Simulation summary

Task: estimate the r²SCAN result for CoRh2 [#62].
Answer: largest site-resolved magnetic moment 2.20 μ_B, net magnetization 1.01 T, magnitude of the spin polarisation of the Fermi-level density of states 7 % and energy of the lowest non-ferromagnetic order relative to the ferromagnetic state 103 meV per magnetic atom

Task: estimate the r²SCAN result for ScMgFe4 [F-43m].
Answer: bare Drude plasma energy 3.91 eV, lowest plasmon energy 14.32 eV, localised surface plasmon Q factor (−ε_1/ε_2) for 633 nm light 0.37, opaque-surface solar absorptance α_sol 37 %, luminous transmittance of a 10 nm thick film 30 % and average interband contribution to Im(ε) in the 800–2500 nm range 49

Task: estimate the PET-OMat-S (machine-learned potential) result for In4GaAsSb4 [#44] (at 4.5 GPa).
Answer: min. optical phonon freq. at Γ (imag. as negative) 22.98 cm^-1

Task: estimate the r²SCAN result for Hf2Cr3Mn [#12].
Answer: absolute value of eQV_zz/h at the manganese nucleus 23.2 MHz and highest Mn NQR frequency 6.80 MHz